Simulation summary

TiSeS (P2_1/m) | r²SCAN+rVV10 | energy above hull: 1 meV/atom | cohesive energy: 4.97 eV/atom | states at Fermi level: 0.08 per eV per atom | unenhanced Sommerfeld coefficient: 0.57 mJ/(mol K²) | density: 4.22 g/cm³
YScTi (I4mm), in the unit cell of YScZr | PBEsol+DMFT | electronic heat capacity coefficient γ: 15.093 mJ/(mol K²)
Mn4GaAl (P-1) | r2SCAN | energy above hull: 33 meV/atom | cohesive energy: 3.41 eV/atom | states at Fermi level: 0.61 per eV per atom | unenhanced Sommerfeld coefficient: 8.70 mJ/(mol K²) | density: 6.09 g/cm³
CsPdH3 (P6_3/mmc) | PBEsol+DMFT | electronic heat capacity coefficient γ: 1.000 mJ/(mol K²)